{"compound": "AgAuNi3Sn", "space_group": "R3m, #160", "method": "PBEsol", "remark": "doubtful: the cell and its end members may not have kept one structure", "energy of mixing from AgNi4Sn and AgAu4Sn in the F-43m structure [meV/atom]": 42.15}